Computed values

crystal; symmetry; functional; result
Cs2TcCl2F4; C2/m, #12; r2SCAN+rVV10; highest spin moment in any atom-centred sphere 1.69 Bohr magnetons
intermetallic Mn3Pd12Au; P4/mmm, #123; r2SCAN; highest spin moment in any atom-centred sphere 4.19 Bohr magnetons
intermetallic Ti9ZnGa2; P4/mmm, #123; r2SCAN; "highest spin moment in any atom-centred sphere 0.57 Bohr magnetons; energy difference E_non-AM − EAM between the most stable non-altermagnetic and altermagnetic orders -5.1 meV per magnetic atom"
strontium manganese oxide (Sr2Mn3O8); C2/m, #12; r2SCAN+U; highest spin moment in any atom-centred sphere 2.63 Bohr magnetons
Ta3Mn8Al; P3m1; r2SCAN; highest spin moment in any atom-centred sphere 2.63 Bohr magnetons
copper magnesium oxide (Cu2MgO4); Cmcm, #63; r2SCAN; "highest spin moment in any atom-centred sphere 0.87 Bohr magnetons; energy difference E_non-AM − EAM between the most stable non-altermagnetic and altermagnetic orders -180 meV per magnetic atom"
barium cadmium protactinium sulfide (Ba2CdPaS5); Cmc21, #36; r2SCAN+rVV10; highest spin moment in any atom-centred sphere 0.92 Bohr magnetons
intermetallic Lu2FeGa8; P4/mmm, #123; r2SCAN; highest spin moment in any atom-centred sphere 1.95 Bohr magnetons
CuN4S4Cl2; Pnma, #62; r2SCAN+rVV10; "highest spin moment in any atom-centred sphere 0.58 Bohr magnetons; energy difference E_non-AM − EAM between the most stable non-altermagnetic and altermagnetic orders -7.7 meV per magnetic atom"
intermetallic Sc6Fe2Ru; Immm, #71; r2SCAN; highest spin moment in any atom-centred sphere 2.36 Bohr magnetons
indium titanium sulfide (InTi4S8); F-43m, #216; r2SCAN; "highest spin moment in any atom-centred sphere 0.52 Bohr magnetons; energy difference E_non-AM − EAM between the most stable non-altermagnetic and altermagnetic orders -53 meV per magnetic atom"
YbBr3; C2/m; r2SCAN+rVV10; highest spin moment in any atom-centred sphere 0.79 Bohr magnetons
ZnFeGe2O6; C2/c, #15; r2SCAN+U; highest spin moment in any atom-centred sphere 3.48 Bohr magnetons
vanadium telluride (V2Te3); C2/m, #12; r2SCAN+rVV10; highest spin moment in any atom-centred sphere 1.65 Bohr magnetons
CaCoP4O12; C2/c, #15; r2SCAN+U; "highest spin moment in any atom-centred sphere 2.65 Bohr magnetons; average spin splitting within 1 eV below the valence band maximum 0.016 eV; average spin splitting in the lowest 1 eV of unoccupied states 0.005 eV; energy difference E_non-AM − EAM between the most stable non-altermagnetic and altermagnetic orders 0.0 meV per magnetic atom"
titanium vanadium nitride (Ti3VN4); Pm-3m, #221; r2SCAN; highest spin moment in any atom-centred sphere 1.53 Bohr magnetons